Simulation summary

r²SCAN predicts that Ti5VC6 [C2/m] has a cell volume of 238.3 Å³ and a number of atoms in the cell of 24. PBEsol predicts that Fe₆PtPd [P4/mmm] has a cell volume V (8 atoms) of 99.03 Å³. r²SCAN gives CaY₃ [R3̄m] a volume of the conventional unit cell (hexagonal axes, 12 atoms) of 429.6 Å³ and a volume per atom of 35.80 Å³. r²SCAN predicts that NbV2Pt [Ama2] has a conventional cell volume of 241.8 Å³ and a number of formula units Z of 4. HSE06 gives Ca₃Cu₁₂MgSn₁₆O₄₈ [Fmm2] a conventional cell volume (320 atoms) of 3587 Å³. HSEsol predicts that Mg2V2O7 [C2/m] has a cell volume (Z = 2) of 258.3 Å³. PET-MAD-S 1.6+D3(BJ) (machine-learned potential) gives Li₂Al₂Se₃Te [C2] a unit cell volume of 387.9 Å³ and a number of formula units Z of 2. PBEsol predicts that Li4In2GaBi [R-3m] has a unit cell volume (hexagonal axes, 24 atoms) of 456.2 Å³. SCAN+rVV10 predicts that GeSb₄Se₇ [P3̄m1] has a cell volume V of 315.6 Å³ and a number of formula units Z of 1. r²SCAN predicts that TlYbZnCl₇ [P1̄] has a unit cell volume of 1186 Å³ and a number of atoms in the cell of 40. r²SCAN predicts that YAu₃O₆ [C2/m] has a unit cell volume (20 atoms) of 282.6 Å³. optB88-vdW gives ordered Ge₃.₅Si₂.₅C [R3m] a cell volume (hexagonal axes, 42 atoms) of 814.7 Å³ and a volume per atom of 19.40 Å³. r²SCAN predicts that Ti₈MnGa₂ [Immm] has a unit cell volume (Z = 2) of 356.6 Å³ and a volume per atom of 16.21 Å³. r2SCAN+rVV10 predicts that Ba₂SnAs₂ [P4/mbm] has a volume of the conventional unit cell (Z = 2) of 305.9 Å³. r²SCAN gives CuGaGe₂N₄ [I4̄] a cell volume V of 177.8 Å³, a number of atoms in the cell of 16 and a volume per atom of 11.11 Å³. PBE gives YHfPO₂ [P3m1] a volume of the unit cell (5 atoms) of 76.95 Å³.